When Ta<sub>2</sub>W<sub>3</sub>Mo<sub>2</sub> [C2/m] is calculated with DFT-r2SCAN, the ε″ (interband, 0.5 eV) is 40, the ε″ (interband, 0.75 eV) is 44, the ε″ (interband, 1 eV) is 40, the ε″ (interband, 1.25 eV) is 34, the ε″ (interband, 1.5 eV) is 30 and the ε″ (interband, 2 eV) is 24.
We ran r²SCAN+U on Co<sub>2</sub>GeO<sub>3</sub> [P-1] and found that its C11 is 145 GPa, its C12 is 37.5 GPa, its C13 is 63.0 GPa, its C22 is 76.8 GPa, its C23 is 69.4 GPa and its C33 is 170 GPa.
When YCoF5 [C2/c] is calculated with DFT-r2SCAN, the atomic volume is 15 Å³/atom.
We ran r²SCAN+rVV10 on Ba5As2OSe [Cmc21] and found that its C11 is 68.7 GPa, its C12 is 25.7 GPa, its C13 is 29.7 GPa, its C22 is 46.1 GPa, its C23 is 16.0 GPa and its C33 is 46.6 GPa.